Calculated properties

Au4CuAg4 (space group I-42m); PBEsol; conventional cell volume (Z = 2) 312.2 Å³
LuIr4Au (space group F-43m); MACE-MPA-0 (machine-learned potential); unit cell volume (24 atoms) 407.7 Å³
CaLu2O4 (space group Cmcm); PBE0; unit-cell volume (28 atoms) 376.6 Å³; volume per atom 13.45 Å³
L12 Pt3Pb; rVV10; unit-cell volume (Z = 1) 72.33 Å³
ZrNi2Al5 (space group I4/mmm); EAM (force field) (remark: doubtful: it relaxed to a cell whose proportions differ from the given one's by over 8%); cell volume (16 atoms) 255.3 Å³; volume per atom 15.95 Å³
cubic ReO3; WC; cell volume V (4 atoms) 53.21 Å³; volume per atom 13.30 Å³
Mg4AgAl3 (space group P4/mmm); optB86b-vdW; volume of the conventional unit cell (8 atoms) 150.9 Å³; volume per atom 18.86 Å³
Mn4Al3Si5 (space group P2); r2SCAN; unit-cell volume 145.9 Å³; number of atoms in the cell 12
ordered Hf0.5Ti0.5S2 (space group P2_1); PBEsol; conventional cell volume 218.9 Å³; number of atoms in the cell 12
Cr4AlGa (space group P4/nmm); PET-OMat-S (machine-learned potential); volume of the conventional unit cell 152.0 Å³; number of formula units Z 2
Cd8S3Se4Te (space group P4/mmm); LDA; cell volume 339.1 Å³; number of formula units Z 1
InGa2Sb3 (space group P6_3mc); PBE+D3(BJ); volume of the unit cell 375.6 Å³; number of formula units Z 2
Li6BaCa3P2N8 (space group P-3m1); r2SCAN; unit cell volume (20 atoms) 233.6 Å³
SeF4 (space group P2_12_12_1); PBE+D3(BJ); unit cell volume (20 atoms) 320.8 Å³
Hf2TiVN4 (space group P2/m); PBE; cell volume (Z = 1) 84.89 Å³; volume per atom 10.61 Å³
SrYAgTe2S (space group Cmcm); r2SCAN+rVV10; unit cell volume 660.5 Å³; number of atoms in the cell 24; volume per atom 27.52 Å³
SrNi2C2 (space group Cmmm); r2SCAN; cell volume 150.0 Å³; number of formula units Z 2
In3Ga2N5 (space group R-3m); MACE-MPA-0 (machine-learned potential); conventional cell volume (hexagonal axes) 350.3 Å³; number of formula units Z 3; volume per atom 11.68 Å³
Zr4TiN5 (space group I4/m); PBEsol; cell volume 227.1 Å³; number of formula units Z 2
rutile-type MgH2; HSE06; volume of the conventional unit cell (Z = 2) 60.36 Å³
Pb3HgSe2Te2 (space group R-3m); r2SCAN+rVV10; volume of the conventional unit cell (hexagonal axes) 714.8 Å³; number of atoms in the cell 24
Rb2EuCl4 (space group I4/mmm); r2SCAN+rVV10; unit cell volume 501.1 Å³; number of atoms in the cell 14
BaGe3 (space group P63/mmc); r2SCAN+rVV10; cell volume (Z = 2) 204.1 Å³
AgGaOTe (space group R3m); LDA; unit cell volume (hexagonal axes) 213.8 Å³; number of atoms in the cell 12; volume per atom 17.81 Å³
AgRu7 (space group P4/mmm); HSE12; volume of the conventional unit cell (8 atoms) 109.8 Å³
BaSi4O9 (space group C2); MACE-MPA-0 (machine-learned potential); conventional cell volume 329.2 Å³; number of atoms in the cell 28; volume per atom 11.76 Å³
Mg2Cd3HgS6 (space group P3m1); PET-OMat-S (machine-learned potential); unit-cell volume (Z = 1) 302.9 Å³
SrMn2Sb2 (space group P-3m1); LDA (remark: not the ground state; doubtful); unit cell volume (5 atoms) 114.9 Å³; volume per atom 22.97 Å³
ErMo15C8 (space group P1); r2SCAN; volume of the unit cell 305.8 Å³; number of atoms in the cell 24
Cs2Na2Mg4SbAs3 (space group I4mm); optPBE-vdW; unit-cell volume (24 atoms) 742.9 Å³
PtSnSe (space group Pca21); PET-OMat-S (machine-learned potential); volume of the conventional unit cell 257.2 Å³; number of formula units Z 4
LaCuOTe (space group P4/nmm); revPBE; volume of the unit cell (8 atoms) 169.8 Å³